Within r²SCAN+rVV10 with HSE06 band edges, a V$_{Sn}$ center in SnIn$_{2}$MgAs$_{4}$ (space group I-42m) is found to have a zero-phonon line (ZPL) for hole capture at q = +1 of 0.60 eV, a relaxation energy for hole capture in charge state +1 of 0.56 eV, an average phonon energy for hole capture in charge state +1 of 10 meV, a lower bound on the electron–phonon coupling strength (Huang–Rhys S) for hole capture at defect charge +1 of 53.2 and a classical barrier height E$_{b}$ for nonradiative h⁺ capture at q = +1 of 0.00 eV.
C$_{8}$H$_{14}$O$_{12}$Sr$_{2}$ (space group P2$_{1}$/c) was studied in r²SCAN+rVV10, where its √⟨u_a²⟩ of C at 298 K equals 0.103 Å, its C rms displacement from equilibrium along b, ⟨u_b²⟩^(1/2), at 298 K equals 0.119 Å, its root mean square atomic displacement (C, ∥ c, 298 K) equals 0.099 Å, its √⟨u_a²⟩ of O at 298 K equals 0.134 Å, its O rms displacement from equilibrium along b, ⟨u_b²⟩^(1/2), at 298 K equals 0.149 Å and its root mean square atomic displacement (O, ∥ c, 298 K) equals 0.133 Å.
Zn$_{5}$Pd$_{5}$Ca$_{2}$ (space group Pmmm) was studied in r2SCAN, where its cell volume per atom equals 17.3 Å^3/atom.
BaO$_{3}$ (space group Aea2) was studied in r2SCAN, where its second-order elastic constant C$_{11}$ equals 69.3 GPa, its second-order elastic constant C$_{12}$ equals 60.6 GPa, its second-order elastic constant C$_{13}$ equals 26.3 GPa, its second-order elastic constant C$_{22}$ equals 112 GPa, its second-order elastic constant C$_{23}$ equals 44.8 GPa and its second-order elastic constant C$_{33}$ equals 77.0 GPa.